First-principles data

crystal & space group & method & result \\
\hline
Sr$_2$Pd$_4$ZnAs$_3$ & P$\bar{4}$m2 & r2SCAN & energy above the ground-state hull 67 meV per atom; E$_{coh}$ per atom 3.82 eV atom⁻¹; DOS at E$_F$ 0.47 per eV per atom; Sommerfeld parameter γ from the bare DOS at E$_F$ 11.2 mJ/(mol K²); mass per unit volume 7.52 g/cm^3 \\
Cr2Rh9Zn & P4/mmm & r2SCAN & energy above the ground-state hull 23 meV per atom; E$_{coh}$ per atom 4.94 eV atom⁻¹; DOS at E$_F$ 1.09 per eV per atom; Sommerfeld parameter γ from the bare DOS at E$_F$ 30.8 mJ/(mol K²); mass per unit volume 11.17 g/cm^3 \\
Zr$_2$W$_3$Si$_4$ & Pnma & r2SCAN & energy above the ground-state hull 0.0 meV per atom; E$_{coh}$ per atom 6.57 eV atom⁻¹; DOS at E$_F$ 0.47 per eV per atom; Sommerfeld parameter γ from the bare DOS at E$_F$ 9.99 mJ/(mol K²); mass per unit volume 10.03 g/cm^3; ΔH$_f$ (incl. SOC) -0.555 eV atom⁻¹ \\
SrFeAuP & P4/nmm & r2SCAN & energy above the ground-state hull 57 meV per atom; E$_{coh}$ per atom 4.05 eV atom⁻¹; DOS at E$_F$ 0.33 per eV per atom; Sommerfeld parameter γ from the bare DOS at E$_F$ 3.08 mJ/(mol K²); mass per unit volume 7.52 g/cm^3; ΔH$_f$ (incl. SOC) -0.735 eV atom⁻¹ \\
Y3IrPd2In3 & P-62m & r2SCAN & energy above the ground-state hull 24 meV per atom; E$_{coh}$ per atom 4.73 eV atom⁻¹; DOS at E$_F$ 0.72 per eV per atom; Sommerfeld parameter γ from the bare DOS at E$_F$ 15.30 mJ/(mol K²); mass per unit volume 8.63 g/cm^3; ΔH$_f$ (incl. SOC) -0.848 eV atom⁻¹ \\
NiAuBi$_4$ & C2/c & r2SCAN+rVV10 & energy above the ground-state hull 106 meV per atom; E$_{coh}$ per atom 3.05 eV atom⁻¹; DOS at E$_F$ 0.57 per eV per atom; Sommerfeld parameter γ from the bare DOS at E$_F$ 7.98 mJ/(mol K²); mass per unit volume 11.95 g/cm^3; ΔH$_f$ (incl. SOC) 0.143 eV atom⁻¹ \\
NiRuIn2 & P4/mmm & r2SCAN & energy above the ground-state hull 104 meV per atom; E$_{coh}$ per atom 4.02 eV atom⁻¹; DOS at E$_F$ 0.44 per eV per atom; Sommerfeld parameter γ from the bare DOS at E$_F$ 4.12 mJ/(mol K²); mass per unit volume 10.2 g/cm^3 \\
Cu$_2$AuZn$_2$ & C2/m & r2SCAN & energy above the ground-state hull 8 meV per atom; E$_{coh}$ per atom 2.97 eV atom⁻¹; DOS at E$_F$ 0.23 per eV per atom; Sommerfeld parameter γ from the bare DOS at E$_F$ 2.75 mJ/(mol K²); mass per unit volume 11.13 g/cm^3; ΔH$_f$ (incl. SOC) -0.147 eV atom⁻¹ \\